Simulation summary

We ran PET-MAD-S 1.6 (machine-learned potential) on Sn5Ge2Si3 in R3m and found that its volume of the unit cell (hexagonal axes) is 839.7 Å³ and its number of formula units Z is 3.